Computed values

Calculations on AgTeBr (P2$_1$/m) with r²SCAN+rVV10 shifted to the HSE06 gap yield a principal refractive index at 589 nm (31° from a) of 2.46, a n (λ = 589 nm, E at 21° to c) of 3.65 and a refractive index at 589 nm for light polarized along b of 4.09.

With r²SCAN+rVV10, we obtain for K2MoS4 (Pnma) an rms atomic displacement of potassium per Cartesian direction at 0 K of 0.071 Å, an rms atomic displacement of molybdenum per Cartesian direction at 0 K of 0.042 Å and an rms atomic displacement of sulfur per Cartesian direction at 0 K of 0.068 Å.